We ran r²SCAN on Y4Ga6Al7 (Im-3m, No. 229) and found that its plasma energy is 4.3 eV, its root mean square Fermi speed is 0.63 ×10⁶ m/s, its states of both spins at Fermi level is 0.34 per eV per atom, its electron phonon coupling lambda is 0.42, its transport electron phonon coupling is 0.43 and its phonon energy below which half of the transport coupling lies is 17 meV.
When MnCu4Sn (F-43m, No. 216) is calculated with PBEsol, the plasma energy (carriers by spin, each) is 2.4 eV, the states at Fermi level (carriers by spin, each) is 0.10 per eV per atom, the electron phonon coupling lambda (carriers by spin, each) is 0.17 and the transport electron phonon coupling (carriers by spin, each) is 0.18.